DFT results

Fm-3m Cu (111) on Fm-3m Au (111)
functional: r²SCAN+rVV10
interfacial work of separation: 2.87 J/m2
shortest distance across the interface: 2.50 angstrom
ΔΦ (Cu relative to Au): -0.35 eV

Im-3m W(111) on Fm-3m K2O(111)
functional: r²SCAN+rVV10
remark: this method failed a lab check: work of separation
interfacial work of separation: 2.31 J/m2

F-43m BP(111)A on Pbam Ca2SnO4(010), fit 2
functional: r²SCAN+rVV10
interfacial work of separation: 2.80 J/m2
shortest distance across the interface: 1.43 angstrom
interfacial dipole energy: -0.369 eV

I-4 Ni3P (110) on P63/mmc Li3P (0001)
functional: r²SCAN+rVV10
remark: this method failed a lab check: work of separation
interfacial work of separation: 1.18 J/m2

P63/mmc NiAs(10-10) on Fm-3m NbC(100)
functional: r²SCAN+rVV10
interfacial work of separation: 1.13 J/m2
shortest distance across the interface: 2.03 angstrom
ΔΦ (NiAs relative to NbC): 1.39 eV

Pm-3m TmMg(100) on C2/m NbSb2(20-1)
functional: r²SCAN+rVV10
interfacial work of separation: 2.72 J/m2
shortest distance across the interface: 2.91 angstrom
ΔΦ (TmMg relative to NbSb2): -1.69 eV

F-43m InP (110) on R-3m B6As (10-11)
functional: r²SCAN+rVV10
interfacial work of separation: 1.94 J/m2
shortest distance across the interface: 2.03 angstrom
interfacial dipole energy: -0.761 eV

Pm-3m Ni3Ge(110) on Ia-3 Sc2O3(110)
functional: r²SCAN+rVV10
remark: this method failed a lab check: work of separation
interfacial work of separation: 2.38 J/m2